Simulation summary

NaAlSi8(CN2)6N8 (P2, #3)
functional: PBE0
conventional cell volume (36 atoms): 485.6 Å³
volume per atom: 13.49 Å³

LuTe (P-6m2, #187)
functional: PBEsol
conventional cell volume: 53.17 Å³
number of formula units Z: 1

Sc6RuTe2 (P-62m, #189)
functional: r2SCAN
unit-cell volume: 199.7 Å³
number of formula units Z: 1

ZrTiO4 (I-4m2, #119)
functional: LDA
volume of the unit cell: 149.5 Å³
number of atoms in the cell: 12

CuPtF6 (P-31c, #163)
functional: SevenNet-0 (machine-learned potential)
unit cell volume: 204.2 Å³
number of formula units Z: 2

RaZrS3 (I4/mcm, #140)
functional: r²SCAN+rVV10
cell volume V: 509.8 Å³
number of atoms in the cell: 20

InGaSb2 (R3m, #160)
functional: PET-OMat-S (machine-learned potential)
cell volume (hexagonal axes): 799.3 Å³
number of atoms in the cell: 24

MoN (R3m, #160)
functional: CHGNet 0.3.0 (machine-learned potential)
volume of the conventional unit cell (hexagonal axes, Z = 6): 122.5 Å³

Co5GaAl4 (P4/mmm, #123)
functional: SOGGA
volume of the unit cell: 112.3 Å³
number of atoms in the cell: 10
volume per atom: 11.23 Å³

ZrICl (P-1)
functional: HSE06+D3
cell volume (12 atoms): 333.7 Å³
volume per atom: 27.81 Å³

Al2InGa9N12 (P31m)
functional: GFN1-xTB (tight binding)
cell volume V: 315.1 Å³
number of formula units Z: 1

Ca4Cu2SbAsBi2 (Cm, #8)
functional: PBEsol
volume of the conventional unit cell: 516.5 Å³
number of formula units Z: 2
volume per atom: 25.82 Å³